Computed values

crystal & space group & functional & result \\
\hline
N & P42/mnm & PET-OMat-S+D3(BJ) (machine-learned potential) & conventional cell volume 82.79 Å³; number of atoms in the cell 4; volume per atom 20.70 Å³ \\
Sc₅MoN₆ & #12 & r²SCAN & cell volume (24 atoms) 265.9 Å³; volume per atom 11.08 Å³ \\
Pb₅Ge₃O₈ & #107 & r²SCAN & cell volume V (32 atoms) 568.4 Å³ \\
Zr₈N₂O & #12 & PBEsol & volume of the unit cell 374.2 Å³; number of atoms in the cell 22 \\
Si₃Ge₂Sn & #8 & PET-OMat-S (machine-learned potential) & unit cell volume (Z = 2) 284.4 Å³ \\
B1 yttrium monosulfide & - & MS2 & unit-cell volume (8 atoms) 167.4 Å³; volume per atom 20.93 Å³ \\
cubic rubidium hexabromostannate & - & PET-OMat-S (machine-learned potential) & cell volume 1342 Å³; number of formula units Z 4; volume per atom 37.28 Å³ \\
Nb₂MoZn & #123 & r²SCAN & cell volume 65.56 Å³; number of formula units Z 1 \\
CdIn₂SiP₄ & #121 & HSE06 & volume of the conventional unit cell 374.6 Å³; number of atoms in the cell 16 \\
RbTa₂₂Nb₄S₄ & #123 & r²SCAN & unit cell volume (Z = 1) 593.6 Å³; volume per atom 19.15 Å³ \\
Na₂NiH₅ & #123 & r²SCAN & volume of the unit cell 82.56 Å³; number of formula units Z 1; volume per atom 10.32 Å³ \\
TlCaSbCl6 & P312 & HSE06 & unit cell volume (9 atoms) 303.3 Å³ \\